Computed values

| formula | space group | method | result |
|---|---|---|---|
| Fe$_2$Cs$_3$Br$_9$ | P6$_3$/mmc | r2SCAN+U+rVV10 | m$_e$* (DOS) 7.4 m_0; N$_C$ (300 K) 5.1e+20 per cm³; spacing of the two lowest conduction bands in the spin channel of the CBM 0.00 eV; m$_h$ 2.5 m_0; m*$_{DOS}$,h 3.5 m_0; effective density of states in the valence band at room temperature 1.6e+20 per cm³ |
| NiMgGeO$_4$ | Imma | r2SCAN+U | m$_e$* (DOS) 0.36 m_0; N$_C$ (300 K) 5.4e+18 per cm³; spacing of the two lowest conduction bands in the spin channel of the CBM 1.35 eV; m$_h$ 2.6 m_0; m*$_{DOS}$,h 6.5 m_0; effective density of states in the valence band at room temperature 4.2e+20 per cm³ |
| AgBrCl$_6$ | P$\bar{1}$ | r2SCAN+rVV10 | m$_e$* (DOS) 1.3 m_0; N$_C$ (300 K) 3.6e+19 per cm³; CB1–CB2 separation 0.88 eV; m$_h$ 2.5 m_0; m*$_{DOS}$,h 5.4 m_0; effective density of states in the valence band at room temperature 3.1e+20 per cm³ |
| NaS3 | P21/c | r2SCAN | m$_e$* (DOS) 0.94 m_0; N$_C$ (300 K) 2.3e+19 per cm³; CB1–CB2 separation 0.78 eV; m$_h$ 1.3 m_0; m*$_{DOS}$,h 1.3 m_0; effective density of states in the valence band at room temperature 3.8e+19 per cm³ |
| ScCrF6 | Fm-3m | r2SCAN+U | m$_e$* (DOS) 3.3 m_0; N$_C$ (300 K) 1.5e+20 per cm³; spacing of the two lowest conduction bands in the spin channel of the CBM 0.04 eV; m$_h$ 6.5 m_0; m*$_{DOS}$,h 8.0 m_0; effective density of states in the valence band at room temperature 5.7e+20 per cm³ |
| BeZn$_3$O$_4$ | Pmn2$_1$ | r2SCAN | m$_e$* (DOS) 0.30 m_0; N$_C$ (300 K) 4.1e+18 per cm³; CB1–CB2 separation 3.76 eV; m$_h$ 1.8 m_0; m*$_{DOS}$,h 2.0 m_0; effective density of states in the valence band at room temperature 7.2e+19 per cm³ |
| Ba$_3$Br$_2$F$_4$ | I4/mmm | r2SCAN | m$_e$* (DOS) 0.68 m_0; N$_C$ (300 K) 1.4e+19 per cm³; CB1–CB2 separation 0.13 eV; m$_h$ 2.4 m_0; m*$_{DOS}$,h 6.3 m_0; effective density of states in the valence band at room temperature 4e+20 per cm³ |
| Sb6O13 | P21/m | r2SCAN | m$_e$* (DOS) 0.58 m_0; N$_C$ (300 K) 1.1e+19 per cm³; CB1–CB2 separation 0.97 eV; m$_h$ 5.4 m_0; m*$_{DOS}$,h 5.7 m_0; effective density of states in the valence band at room temperature 3.4e+20 per cm³ |
| C$_6$H$_{12}$O$_6$ | P$\bar{1}$ | r2SCAN+rVV10 | m$_e$* (DOS) 2.3 m_0; N$_C$ (300 K) 9e+19 per cm³; CB1–CB2 separation 0.25 eV; m$_h$ 11 m_0; m*$_{DOS}$,h 9.9 m_0; effective density of states in the valence band at room temperature 7.9e+20 per cm³ |
| Al$_{14}$Sr$_{12}$O$_{33}$ | I$\bar{4}$ | r2SCAN | m$_e$* (DOS) 0.52 m_0; N$_C$ (300 K) 9.4e+18 per cm³; CB1–CB2 separation 1.16 eV; m*$_{DOS}$,h 25 m_0; effective density of states in the valence band at room temperature 3.1e+21 per cm³; valence-band separation E$_{v1}$ − E$_{v2}$ 0.00 eV |
| La$_3$AsS$_6$ | Cmc2$_1$ | r2SCAN+rVV10 | m$_e$* (DOS) 3.0 m_0; N$_C$ (300 K) 1.3e+20 per cm³; CB1–CB2 separation 0.00 eV; m$_h$ 1.4 m_0; m*$_{DOS}$,h 2.5 m_0; effective density of states in the valence band at room temperature 9.7e+19 per cm³ |
| FeCuLuBaO$_5$ | P4mm | r2SCAN+U | m$_e$* (DOS) 2.3 m_0; N$_C$ (300 K) 8.9e+19 per cm³; spacing of the two lowest conduction bands in the spin channel of the CBM 1.67 eV; m$_h$ 0.57 m_0; m*$_{DOS}$,h 2.6 m_0; effective density of states in the valence band at room temperature 1e+20 per cm³ |
| MgK$_2$SiTe$_4$ | I$\bar{4}$2m | r2SCAN+rVV10 | m$_e$* (DOS) 0.40 m_0; N$_C$ (300 K) 6.2e+18 per cm³; CB1–CB2 separation 1.96 eV; m$_h$ 0.90 m_0; m*$_{DOS}$,h 1.4 m_0; effective density of states in the valence band at room temperature 4.2e+19 per cm³ |
| UHo$_2$O$_6$ | Immm | r2SCAN | m$_e$* (DOS) 9.8 m_0; N$_C$ (300 K) 7.7e+20 per cm³; CB1–CB2 separation 0.38 eV; m$_h$ 1.4 m_0; m*$_{DOS}$,h 2.4 m_0; effective density of states in the valence band at room temperature 9.1e+19 per cm³ |
| ZnAcAsO | P4/nmm | r2SCAN | m$_e$* (DOS) 0.34 m_0; N$_C$ (300 K) 4.9e+18 per cm³; CB1–CB2 separation 0.86 eV; m$_h$ 0.45 m_0; m*$_{DOS}$,h 1.7 m_0; effective density of states in the valence band at room temperature 5.5e+19 per cm³ |
| PbK | I4$_1$/acd | r2SCAN | m$_e$* (DOS) 0.83 m_0; N$_C$ (300 K) 1.9e+19 per cm³; CB1–CB2 separation 0.00 eV; m$_h$ 0.44 m_0; m*$_{DOS}$,h 0.37 m_0; effective density of states in the valence band at room temperature 5.6e+18 per cm³ |